DFT results

Bi2Sc2Sr2S (#139) was studied in r²SCAN+rVV10, where its hull distance equals 46 meV per atom, its cohesive energy (E_coh) equals 4.22 eV per atom, its DOS at the Fermi level equals 0.69 per eV per atom, its Sommerfeld constant without mass enhancement equals 11.41 mJ/(mol K²), its mass per unit volume equals 5.81 g cm⁻³ and its ΔHf (incl. SOC) equals -1.272 eV per atom. Within r²SCAN, PtGeTe (Pmn21) is found to have a hull distance of 45 meV per atom, a cohesive energy (E_coh) of 4.40 eV per atom, a DOS at the Fermi level of 0.11 per eV per atom, a Sommerfeld constant without mass enhancement of 0.81 mJ/(mol K²), a mass per unit volume of 10.12 g cm⁻³ and a ΔHf (incl. SOC) of -0.443 eV per atom. Experimentally, ZnSe (F-43m) at ambient pressure has a linear thermal expansion coefficient of 7.57 10⁻⁶/K (CVD material), a linear thermal expansion coefficient of 7 10⁻⁶/K (300 K), a Grüneisen parameter of 0.75 (high-temperature value, thermal expansion) and a heat capacity of 49 J/(mol K) (300 K). Experimentally, ZnSe (cubic, F-43m) at ambient pressure has a linear thermal expansion coefficient of 7 10⁻⁶/K. wurtzite ZnSe (P63mc) (at 1 GPa) was studied in PET-OMAD-S (machine-learned potential), where its lowest zone-center optical phonon frequency (negative if imaginary) equals 51.99 cm⁻¹, its average linear CTE at 300 K equals 4.840 ×10⁻⁶ K⁻¹, its linear thermal expansion coefficient perpendicular to the c axis at 300 K equals 4.076 ×10⁻⁶ K⁻¹, its linear thermal expansion coefficient parallel to the c axis at 300 K equals 6.366 ×10⁻⁶ K⁻¹, its heat-capacity-weighted average of the mode Grüneisen parameters at 300 K equals 0.557 and its heat capacity Cp at 300 K equals 47.34 J/(mol K). Within r²SCAN, Sn4Zn3BaO12 (#204) is found to have a CV,m at 50 K of 64 J/(mol K), a CV,m at 100 K of 170 J/(mol K), a CV,m at 200 K of 320 J/(mol K), a CV,m at 298 K of 394 J/(mol K), a CV,m at 600 K of 468 J/(mol K) and a CV,m at 1000 K of 486 J/(mol K).